{"formula": "Ba₃O₂At₂", "sg": "C2/m, no. 12", "xc": "r²SCAN+rVV10", "b-axis electron effective mass [m_e]": 0.44, "electron effective mass m_e* at 4° from c [m_e]": 0.67, "effective electron mass at 4° to the a* axis [m_e]": 1.4}
{"formula": "Fe₃Al₂Si₃O₁₂", "sg": "Cc, no. 9", "xc": "r²SCAN+U", "lattice vibrational free energy at 50 K [meV/atom]": 86, "lattice vibrational free energy at 100 K [meV/atom]": 86, "lattice vibrational free energy at 200 K [meV/atom]": 79, "lattice vibrational free energy at 298 K [meV/atom]": 67, "lattice vibrational free energy at 600 K [meV/atom]": -2, "lattice vibrational free energy at 1000 K [meV/atom]": -147}